With HSE06 with spin–orbit coupling, we obtain for electrons in the conduction band of SrPdTeO6 (P312) a S (900 K, doping 1e+18 cm⁻³) of -806 uV/K, a S (900 K, doping 1e+19 cm⁻³) of -608 uV/K, a S (900 K, doping 1e+20 cm⁻³) of -410 uV/K and a S (900 K, doping 1e+21 cm⁻³) of -212 uV/K.